SrMg2Cu9 (P6_3/mmc); r2SCAN; CIELAB lightness L*: 87; a* (CIELAB colour): 3; color parameter b*: 7; chroma C*: 8
Nd2Mn3Sb4S12 (P-1); r2SCAN; net non-4f magnetic moment: 0.00 μB per formula unit
Nb2Pt (I4/mcm); PBEsol; average DOS within approximately ±0.2 eV of the Fermi level: 0.935 states/eV per atom
KPuGeSe4 (P2_1); r2SCAN+rVV10; energy above hull (E_hull): 0.0 meV atom⁻¹; cohesive energy: 4.00 eV atom⁻¹; D_calc: 5.55 g/cm3; spin-orbit-corrected formation energy per atom: -1.200 eV atom⁻¹
MgZn(TeO3)2 (C2/c); r2SCAN; Bader partial charge averaged over Mg sites: 1.77 e; Bader partial charge averaged over Zn sites: 1.36 e; Bader partial charge averaged over Te sites: 2.35 e; Bader partial charge averaged over O sites: -1.31 e
TlMg(SO4)2 (R-3); r2SCAN; V/N: 12.1 Å3/atom
V2RuPt2 (C2/m); r2SCAN; V spin moment magnitude (with SOC): 1.09 μ_B; Ru spin moment magnitude (with SOC): 0.43 μ_B
Pd3Pt5 (P4/mmm); r2SCAN; magnetization M: 0.30 μB per atom